First-principles data

crystal & symmetry & functional & Bader volume averaged over Ba sites [Å³] & Bader volume averaged over Rh sites [Å³] & Bader volume averaged over Sb sites [Å³] \\
\hline
Ba2Rh2Sb & C2/c & r2SCAN+rVV10 & 26.1 & 24.5 & 28.5 \\